Simulation summary

DFT (PBEsol) gives BaZrN2 (P4/nmm) a unit cell volume (8 atoms) of 142.4 Å³ and a volume per atom of 17.80 Å³. PET-OMAD-S (machine-learned potential) predicts that CaTaP2 (R-3m) has a unit cell volume (hexagonal axes) of 224.7 Å³, a number of formula units Z of 3 and a volume per atom of 18.72 Å³. DFT-LDA predicts that ordered Hf0.4Ti0.6N (I4/mmm) has a unit cell volume (20 atoms) of 201.1 Å³ and a volume per atom of 10.05 Å³. r2SCAN meta-GGA gives Pt13Zn3 (Amm2) a unit cell volume (32 atoms) of 478.4 Å³.